Computed values

Task: estimate the HSE06 result for a neutral Ca vacancy (VCa) in Ca2IrO4 (Cmmm) (28-atom cell, μi = μi(pure element)) (remark: doubtful: it includes the strain energy of another functional's geometry).
Answer: E_form 6.80 eV

Q: What does r²SCAN + spin-orbit coupling give for CdZnTe2 (R3m)?
A: The spin-orbit split-off energy is 0.83 eV, the VB spin splitting is 0.00 meV, the energy separation of the spin-split conduction bands is 0.00 meV and the linear spin-splitting coefficient of the conduction band is 0.21 eV Å.

Task: estimate the r²SCAN+rVV10 result for CaSn3Cl8 (R-3m).
Answer: energy above the hull (EAH) 73 meV/atom, cohesive energy of the solid 3.47 eV atom⁻¹, D_calc 3.29 g/cm³ and energy of formation including the spin-orbit interaction -1.534 eV atom⁻¹

Q: What does r²SCAN+rVV10 give for Mn5TeCl9 (P2_12_12)?
A: The maximum local magnetic moment is 4.42 Bohr magnetons and the spontaneous magnetization is 0.00 T.

Task: estimate the HSE06 result for a pair made of a Be substitutional on Al and a Zn substitutional on Al (BeAl–ZnAl) in 2H-aluminum nitride.
Answer: binding energy for Be_{Al}⁰ + Zn_{Al}¹⁺ ⇌ (Be_{Al}–Zn_{Al})¹⁺ (isolated defects minus complex) 0.17 eV, binding energy for Be_{Al}⁰ + Zn_{Al}⁰ ⇌ (Be_{Al}–Zn_{Al})⁰ (isolated defects minus complex) 0.16 eV, binding energy for Be_{Al}⁰ + Zn_{Al}¹⁻ ⇌ (Be_{Al}–Zn_{Al})¹⁻ (isolated defects minus complex) 0.21 eV and binding energy for Be_{Al}¹⁻ + Zn_{Al}¹⁻ ⇌ (Be_{Al}–Zn_{Al})²⁻ (isolated defects minus complex) -0.53 eV

Task: estimate the r2SCAN result for YPd3Sb2 (C2/m).
Answer: formation energy per atom -0.78 eV atom⁻¹

Task: estimate the r2SCAN result for Ge2N (P-1).
Answer: volume per atom 17.2 Å³/atom

Task: estimate the HSE06 result for GaNbO4 (gallium niobate) (C2/m) (+4.5% equibiaxial strain in (010)).
Answer: lowest ω_opt(Γ) (< 0 if imaginary) 97.42 1/cm

Q: What does r2SCAN give for Ir2MnGa (P4/mmm)?
A: The net spin moment is 1.09 μB/atom.

Task: estimate the r2SCAN result for SrNi2Rh (R3m).
Answer: Fermi-level DOS projected onto Sr 4d orbitals (per eV per Sr atom) 0.12, Fermi-level DOS projected onto Ni 3d orbitals (per eV per Ni atom) 1.09 and Fermi-level DOS projected onto Rh 4d orbitals (per eV per Rh atom) 0.87

Task: estimate the r²SCAN+U result for Zn2FeCr3O8 (R-3m).
Answer: VB1–VB2 splitting in the spin channel of the VBM 0.08 eV

Q: What does HSE06+BSE give for Rb2H2Se (C2/c)?
A: The binding energy of the first direct exciton is 0.923 eV, the energy of the lowest optically active exciton is 3.310 eV and the 589 nm refractive index with excitonic contributions included is 2.193.

Task: estimate the r2SCAN result for CaNi3B (P4mm).
Answer: D_calc 6.065 g/cm³, ⟨dNN⟩ 2.173 angstrom, unit-cell edge length a 3.764 angstrom, unit-cell edge length c 4.385 angstrom and average distance from the Ni site to the atoms in its nearest-neighbour shell 2.032 angstrom

Q: What does r2SCAN give for Li2MnGeSe4 (Pc)?
A: The Vzz(Mn) is -1.12 ×10²¹ V/m², the EFG asymmetry (Mn) is 0.62, the unsigned quadrupole coupling constant (QCC) of Mn is 8.96 MHz, the highest zero-field quadrupole resonance frequency of the Mn nuclei is 2.53 MHz, the Vzz(Ge) is 0.60 ×10²¹ V/m² and the EFG asymmetry (Ge) is 0.19.

Task: estimate the r2SCAN result for Co6LiZnGa4 (I4/mmm) (+1% biaxial strain in the (100) plane, other dimensions held).
Answer: ⟨dNN⟩ 2.434 angstrom, minimum first-shell coordination distance d_min of Li 2.474 angstrom and d_max from Li to its first coordination shell 2.853 angstrom

Task: estimate the r²SCAN+rVV10 result for C4H14N2O11S2U (C2/c).
Answer: stiffness coefficient c44 14.3 GPa, stiffness coefficient c55 17.1 GPa, stiffness coefficient c66 11.6 GPa, stiffness coefficient c15 -7.1 GPa, stiffness coefficient c25 -4.4 GPa and stiffness coefficient c35 -20.1 GPa